Simulation summary

formula & symmetry & theory & remark & result \\
\hline
AgCuAl & I4mm, #107 & DFT (LDA) & - & cell volume 82.67 Å³; number of atoms in the cell 6 \\
gallium(III) nitride & Fmm2, #42 & r2SCAN+rVV10 & doubtful: it relaxed to a cell whose proportions differ from the given one's by over 8% & cell volume 104.0 Å³; number of formula units Z 4 \\
Ti$_{3}$TaNb$_{2}$C$_{6}$ & P$\bar{6}$m2, #187 & DFT (LDA) & - & cell volume (Z = 1) 134.8 Å³ \\
Ta$_{3}$Fe$_{5}$B$_{2}$ & P4/mbm, #127 & DFT-r2SCAN & - & cell volume (20 atoms) 226.8 Å³ \\
FeCo$_{3}$Pt & P2$_{1}$/m, #11 & DFT-r2SCAN & - & cell volume (10 atoms) 121.0 Å³ \\
wurtzite beryllium selenide & - & DFT-PBEsol & - & cell volume (Z = 2) 67.64 Å³ \\
In$_{2}$GaCrCl$_{6}$ & R$\bar{3}$, #148 & r2SCAN+U+rVV10 & - & cell volume (hexagonal axes, Z = 3) 779.4 Å³ \\
Ga$_{3}$AsSb$_{2}$ & P3m1, #156 & optPBE-vdW & - & cell volume 169.9 Å³; number of formula units Z 1; volume per atom 28.32 Å³ \\
Y$_{3}$Cr$_{8}$Al$_{28}$ & C2/m, #12 & DFT-r2SCAN & - & cell volume (Z = 2) 1272 Å³ \\
NbGeAs & P4/nmm, #129 & r2SCAN+D3(BJ) & - & cell volume (Z = 2) 100.4 Å³ \\
LaPaSi$_{2}$O$_{8}$ & I$\bar{4}$m2, #119 & DFT-r2SCAN & - & cell volume 314.4 Å³; number of atoms in the cell 24; volume per atom 13.10 Å³ \\
gallium antimonide & Cmc2$_{1}$, #36 & MACE-MPA-0 (machine-learned potential) & - & cell volume 237.8 Å³; number of atoms in the cell 8 \\